Calculated properties

Q: What does r2SCAN+rVV10 and r2SCAN give for SiSeS (Ima2)?
A: The electron Fröhlich coupling constant is 0.723, the binding energy of the electron polaron is 44 meV, the electron polaron effective mass is 1.0 m₀, the Fröhlich coupling constant α for holes is 0.880, the binding energy of the hole polaron is 53 meV and the effective mass of the hole polaron is 2.1 m₀.

Task: estimate the r2SCAN meta-GGA result for the (110) cubic Laves phase YCo2 surface (Fd-3m) (outermost layer Co, subsurface YCo).
Answer: WF 3.99 eV